r2SCAN predicts that Ga3SmK3B12S12I (P6322) (at T = 300 K) has an intragranular κ_lat along the a axis (grain size 100 nm) of 0.35 W/(m K), a single-grain lattice thermal conductivity κ_l (b axis, 100 nm grain) of 0.35 W/(m K) and a single-grain lattice thermal conductivity κ_l (c axis, 100 nm grain) of 0.65 W/(m K).
r2SCAN predicts that Li2O (lithia) (P42/mnm) (at T = 300 K) has an intragranular κ_lat along the a axis (grain size 100 nm) of 13 W/(m K), a single-grain lattice thermal conductivity κ_l (b axis, 100 nm grain) of 13 W/(m K) and a single-grain lattice thermal conductivity κ_l (c axis, 100 nm grain) of 23 W/(m K).
r2SCAN+rVV10 predicts that YBiS3 (P21/m) (at 300 K) has an intragranular κ_lat along the a axis (grain size 100 nm) of 2.0 W/(m K), a single-grain lattice thermal conductivity κ_l (b axis, 100 nm grain) of 4.1 W/(m K) and a single-grain lattice thermal conductivity κ_l (c axis, 100 nm grain) of 0.49 W/(m K).
r2SCAN+U gives PdNiY2O6 (P21/c) (at T = 600 K) an intragranular κ_lat along the a axis (grain size 100 nm) of 2.2 W/(m K), a single-grain lattice thermal conductivity κ_l (b axis, 100 nm grain) of 2.6 W/(m K) and a single-grain lattice thermal conductivity κ_l (c axis, 100 nm grain) of 2.2 W/(m K).